Computed values

crystal  symmetry  theory  result
Ge$_3$Sb$_2$SeTe$_5$  R3m, No. 160  LDA  cell volume (hexagonal axes) 904.7 Å³; number of atoms in the cell 33
CdHg$_3$STe$_3$  Amm2, No. 38  PBEsol  cell volume 511.2 Å³; number of atoms in the cell 16; volume per atom 31.95 Å³